Simulation summary

| formula | symmetry | case | method | remark | result |
|---|---|---|---|---|---|
| SnO2 | Pbcn | at 600 K | r2SCAN | - | lattice contribution to the thermal conductivity along a within one grain of size 100 nm 5.8 W m-1 K-1; intragranular κ_lat along the b axis (grain size 100 nm) 7.0 W m-1 K-1; lattice thermal conductivity along the c axis within a single 100 nm grain 5.6 W m-1 K-1 |
| Rh3CuIn2 | P4/mmm | - | r2SCAN | - | mean Bader charge on rhodium atoms -0.53 e; mean Bader charge on copper atoms 0.18 e; mean Bader charge on indium atoms 0.71 e |
| 2-MnP4 | P-1 | - | r2SCAN | - | thermal-expansion term (dE_g/dT)_TE at 300 K -0.04 meV/K; implicit (lattice dilation) part of the zero-point bandgap correction -11 meV; ΔE_g(300 K) from thermal expansion (incl. zero-point) -17 meV |
| trigonal SnMn2Rb3Cl9 | P-3m1 | - | r2SCAN+U+rVV10 | - | V/N 27.9 A^3/atom |
| tetragonal K2SiN2 | I4/mmm | - | r2SCAN+D4 | doubtful | ⟨ε_∞⟩ 3.176; long-wavelength refractive index n_∞ averaged over polarisation directions 1.782 |
| hexagonal AuSrAs(11-20) surface | P-6m2 | d_slab = 6.7 Å | r2SCAN | - | average DOS within approximately ±0.2 eV of the Fermi level 0.183 states/eV per atom |
| a-SiO2–TiO2 (91 mol% SiO2, 9 mol% TiO2) | - | - | r2SCAN | a learned potential made the glass | formation energy -2.926 eV per atom |
| tetragonal Ga3PdNi2 | P4/mmm | - | r2SCAN | - | shear modulus μ 44.8 GPa; elastic modulus 124 GPa; Poisson's coefficient ν 0.38; mass per unit volume 9.38 g/cm³; bulk modulus −V(∂P/∂V) 172 GPa; universal anisotropy index A^U 2.8 |
| tetragonal Zn5Au2Pd | I4/mmm | - | optB86b-vdW | - | calculated electronic band gap 0.00 eV |
| chalcopyrite SnBeAs2 | - | - | r2SCAN+rVV10, harmonic | - | lowest optical phonon frequency ω_opt(Γ) in r2SCAN (< 0 if imaginary) 82 cm^-1; highest q = 0 phonon frequency from the analytic part of the r2SCAN dynamical matrix 526 cm^-1; softest cell-doubling zone-boundary phonon in r2SCAN (imaginary frequencies given as negative) 60 cm^-1; frequency of the leading phonon instability in r²SCAN (negative, 0 if no mode is unstable) 0 cm^-1; maximum phonon frequency (r2SCAN) 535 cm^-1; r²SCAN mean phonon frequency 240 cm^-1 |
| tetragonal Pd14VTa | P4/mmm | - | r2SCAN | - | V/N 14.9 A^3/atom |
| AlNiP | P-6m2 | - | LDA | - | average DOS within approximately ±0.2 eV of the Fermi level 0.362 states/eV per atom; mean carrier speed at the Fermi energy 7.948 10⁵ m/s |
| Mg30NiAlO32 | P4/mmm | - | r2SCAN+U | - | average QTAIM atomic volume of Mg 4.5 Å^3; average QTAIM atomic volume of Ni 10.7 Å^3; average QTAIM atomic volume of Al 3.3 Å^3; average QTAIM atomic volume of O 13.9 Å^3 |
| tetragonal Al2ZnCuY | I4mm | - | PBEsol | - | lowest zone-center optical phonon frequency (negative if imaginary) 119.5 cm^-1 |
| orthorhombic TlLiO | Pmmn | - | HSE06 | - | calculated monolayer band gap 1.07 eV |
| CePtIn | P-62m | - | r2SCAN | - | cerium 5d density of states at the Fermi energy per eV per cerium atom 0.69; cerium 4f density of states at the Fermi energy per eV per cerium atom 2.41; platinum 5d density of states at the Fermi energy per eV per platinum atom 0.15; indium 5s density of states at the Fermi energy per eV per indium atom 0.032; indium 5p density of states at the Fermi energy per eV per indium atom 0.61 |
| cubic GaTl2LiF6 | Fm-3m | - | HSE06 | - | calculated electronic band gap 5.35 eV |
| orthorhombic C4H11ClSi | Pna21 | - | r2SCAN+rVV10 | - | a-axis hole effective mass 7.6 m0; hole effective mass along c 13 m0; hole effective mass along the b axis 20 m0 |
| tetragonal GaIn2Te2Se | I4mm | neutral selenium on the gallium site (Se_Ga), 30-atom supercell, referenced to the pure elements | HSE06 | doubtful: it includes the strain energy of another functional's geometry | energy of formation 0.92 eV |
| TlSn5Br12 | C2/m | - | r2SCAN+rVV10 | - | density of states at the Fermi level with spin-orbit coupling 0.31 per eV per atom |
| hexagonal Ga2FeTa3Zr3 | P-62m | - | r2SCAN | - | shear modulus μ 80.2 GPa; elastic modulus 205 GPa; Poisson's coefficient ν 0.28; mass per unit volume 10.3 g/cm³; bulk modulus −V(∂P/∂V) 152 GPa; universal anisotropy index A^U 0.42 |
| SrNb2O6 | P21/c | interstitial H | DD-RSH-CAM | further charges may be stable | (+1/0) charge transition level above the VBM 4.83 eV; (+1/0) charge transition level below the CBM 0.79 eV |
| orthorhombic AuK2Sb | Cmcm | - | r2SCAN+rVV10 | - | Pugh's ratio B/G 2.24; longitudinal elastic wave velocity (v_l) 2.58 km s⁻¹; shear-wave speed c_s 1.37 km s⁻¹; mean sound velocity v_m 1.53 km s⁻¹; T_Debye 142 K; κ_min 0.29 W m-1 K-1 |
| orthorhombic CdLi2GeS4 | Pmn21 | - | r2SCAN | - | principal component of the electric field gradient at the germanium site -0.192 ×10²¹ V/m²; asymmetry parameter of the electric field gradient at Ge 0.26; magnitude of C_Q(Ge) 0.909 MHz; highest pure quadrupole resonance frequency of germanium 0.151 MHz |
| Tl3Er2TmS6 | C2/m | - | r2SCAN+rVV10 | - | V/N 25.1 A^3/atom |
| monoclinic Al5GaAs4Sb2 | P2 | tin-on-aluminum substitution (Sn_Al) (site 1 of 3), 1 out of 10 | PBEsol+D3(BJ) | doubtful: it includes the strain energy of another functional's geometry | energy of substitution 1.13 eV |
| orthorhombic Ga2Rh5Si | Pbam | - | r2SCAN | - | resistivity × MFP, worst axis 32.1 ×10⁻¹⁶ Ω m² |
| orthorhombic TlMgKSiTe4 | I222 | gallium-on-magnesium substitution (Ga_Mg), 1 out of 4 | PBEsol | - | energy of substitution 1.54 eV |
| Sn2S3 | P21/m | - | r2SCAN with spin–orbit coupling | The undoped crystal's own electrons and holes change the coefficient by 10 μV/K or more up to 10¹⁸ per cm³ at 600 K and up to 10¹⁹ at 900 K, and the second set's often at heavier doping and lower temperature too. Those values, of which some even have their sign reversed, hang on the gap, and on giving electrons and holes the same relaxation time. r2SCAN usually makes a gap too narrow. HSE06 gives these bands a gap of 0.95 eV | intrinsic conductivity per unit relaxation time (σ/τ) at T = 600 K 0.032 ×10¹⁸ per Ω m s; intrinsic conductivity per unit relaxation time (σ/τ) at T = 900 K 0.36 ×10¹⁸ per Ω m s |
| amorphous antimony-selenium (56 at.% Sb and 44 at.% Se) | - | - | r2SCAN with HSE06's shift | a learned potential made the glass; this method failed a lab check: Tauc gap, between like materials | calculated Tauc bandgap E_g 0.783 eV |
| delta-strontium metasilicate | - | conduction electrons | HSE06 with spin–orbit coupling | - | highest power factor normalised by the relaxation time at 300 K 2.9 ×10¹⁰ W/(m K² s); highest power factor normalised by the relaxation time at 600 K 7.9 ×10¹⁰ W/(m K² s); highest power factor normalised by the relaxation time at 900 K 14 ×10¹⁰ W/(m K² s) |
| hexagonal SnAgLa3S7 | P63 | iodine-on-sulfur substitution (I_S) (site 3 of 3), 1 out of 28 | r2SCAN | - | largest atomic spin magnetic moment 0.182 μB |